DFT results

Formula & Space group & Method & Result \\
\hline
Ta3Nb3Ga2 & Pmm2 & PET-OMAD-S (machine-learned potential) & unit cell volume 134.6 Å³; number of formula units Z 1; volume per atom 16.83 Å³ \\
intermetallic LiIr₂Sn₂ & #59 & DFT (PBEsol) & cell volume (10 atoms) 178.6 Å³; volume per atom 17.86 Å³ \\
PdTe2 & P-3m1 & PET-MAD-S 1.6 (machine-learned potential) & volume of the unit cell 75.93 Å³; number of formula units Z 1 \\
Mo₂SSe₃ & #156 & DFT-LDA & cell volume V 113.0 Å³; number of formula units Z 1; volume per atom 18.83 Å³ \\
RbMoSeO6 & P312 & PBEsol+U & unit cell volume (Z = 1) 142.8 Å³ \\
intermetallic PtAl₇ & #10 & HSE06 hybrid DFT & unit cell volume 124.8 Å³; number of formula units Z 1; volume per atom 15.60 Å³ \\
TlPm4Te3 & Cmmm & r²SCAN+rVV10 & volume of the conventional unit cell 502.7 Å³; number of formula units Z 2 \\
K2Hg5Se6 & P-4m2 & r2SCAN meta-GGA & unit cell volume (Z = 1) 423.4 Å³ \\
intermetallic Ru₂AgCu₅ & #156 & r2SCAN meta-GGA & unit-cell volume 103.7 Å³; number of formula units Z 1 \\
hafnium tantalum nitride (Hf₂TaN₃) & #12 & HSE06 hybrid DFT & cell volume V 134.3 Å³; number of atoms in the cell 12 \\
Ba4Au3Ge & Pmm2 & r2SCAN meta-GGA & unit cell volume (8 atoms) 269.3 Å³ \\
barium copper gold oxide (Ba₂CuAuO₄) & #123 & HSE06 hybrid DFT & cell volume (8 atoms) 136.6 Å³ \\
PbGe₂Se₂ & #164 & r²SCAN+rVV10 & unit cell volume 139.1 Å³; number of formula units Z 1; volume per atom 27.83 Å³ \\
Ga5P4As & I-4 & PET-OMat-S (machine-learned potential) & volume of the conventional unit cell (20 atoms) 428.2 Å³; volume per atom 21.41 Å³ \\
Pb₃SiO & #221 & r2SCAN meta-GGA & unit-cell volume (5 atoms) 120.7 Å³ \\
rutile SnO2 & P42/mnm & DFT (PBEsol) & unit cell volume (6 atoms) 72.69 Å³; volume per atom 12.12 Å³ \\